Calculated properties

We ran HSE06 on Ni_Si in glassy O₀.₆₆₆₇Si₀.₃₃₃₃ (remark: this method missed its lab check; a learned potential made the glass; HSE06 spreads holes too much in silica) and found that its 1σ site-to-site variation in the vertical trap level above E_V, charge state change -1 to 0 is 0.06 eV, its 1σ site-to-site variation in the vertical trap level above E_V, charge state change -1 to -2 is 0.10 eV and its 1σ site-to-site variation in the vertical trap level above E_V, charge state change -2 to -1 is 0.06 eV.